Compound & Space group & Theory & Remark & Total spin moment [μB/formula unit] \\
\hline
Cu2CSe3 & P-1, No. 2 & r²SCAN+rVV10 & - & 0.00 \\
LiBe2BS4 & I-4, No. 82 & DFT-r2SCAN & - & 0.00 \\
Na3Ca3Mg3Sb2PTe3 & P31m, No. 157 & DFT-r2SCAN & - & 0.00 \\
CsCl-type RhSi & - & DFT-r2SCAN & - & 0.00 \\
Ta2Pd5Pt5 & C2/m, No. 12 & DFT-r2SCAN & - & 0.00 \\
CsRb5BaSi8O20 & P1, No. 1 & DFT-r2SCAN & - & 0.00 \\
Sr2CoPd6 & Fm-3m, No. 225 & DFT-r2SCAN & the magnetic order is undecided & 0.00 \\
Mg3Ti3O2N4 & P-3m1, No. 164 & DFT-r2SCAN & - & 0.00 \\
pseudo-hollandite TlCr5S8 & - & DFT-r2SCAN & - & 0.00 \\
CuAuO2 & R-3m & DFT-r2SCAN & the magnetic order is undecided & 0.00 \\
Ag2ZnI4 & I-4, No. 82 & DFT-r2SCAN & - & 0.00 \\
YSc2S3 & P-3m1, No. 164 & DFT-r2SCAN & - & 0.00 \\
B20 MnSi & P213, No. 198 & DFT (LDA) & - & 0.79 \\
Li3NdBi2 & P-3m1, No. 164 & DFT-PBEsol & other calculations of this phase find no net moment & 3.21 \\
Ta8CoSi3 & Cmme, No. 67 & DFT-r2SCAN & - & 0.00 \\
Ca2MnTaO6 & P21/m & DFT-PBEsol & other calculations of this phase find no net moment & 4.0 \\
Y5GeS4 & I4/m, No. 87 & DFT-PBEsol & - & 0.00 \\
TlSnF3 & R3c, No. 161 & DFT-r2SCAN & - & 0.00 \\
Bi2FeO5 & P4/nmm, No. 129 & r²SCAN+U+rVV10 & the magnetic order is undecided & 0.00 \\
OsTe15O48 & R-3 & DFT-r2SCAN & the magnetic order is undecided & 2.00 \\
K5Na3O4 & I-42m & DFT-HSE06 & - & 0.00 \\
β-VTeO4 & P21/c & DFT-r2SCAN & the magnetic order is undecided & 1.00 \\
baddeleyite-type NbON & - & DFT-HSE06 & - & 0.00 \\
GdCoPbSi2 & Aem2, No. 39 & DFT-HSE06 & another spin order may be lower & 6.89 \\